DFT results

Al2 S3 Te2 in C2/m; rev-vdW-DF2; volume of the conventional unit cell 358.6 Å³; number of formula units Z 2
SrMgSb in I4/mmm; HSE06; unit cell volume 354.9 Å³; number of formula units Z 4
CuPt-ordered In<sub>2</sub>AsSb; MACE-MPA-0 (machine-learned potential); cell volume V (hexagonal axes) 395.4 Å³; number of atoms in the cell 12
Se7 Y2 Zr2 in C2/m; HSE06; volume of the conventional unit cell (Z = 2) 712.4 Å³; volume per atom 32.38 Å³
Ba5 Bi1 Ge2 in I4/mcm; r²SCAN; cell volume V 1286 Å³; number of atoms in the cell 32
Rb2CoO3 in C2/m; r2SCAN+rVV10; volume of the unit cell 455.8 Å³; number of atoms in the cell 24
Al2TaVO8 in Cm; PBE; volume of the unit cell (Z = 2) 278.7 Å³
Ba1 Cu2 La2 O6 in I4/mmm; SevenNet-0 (machine-learned potential); cell volume V (Z = 2) 316.7 Å³; volume per atom 14.39 Å³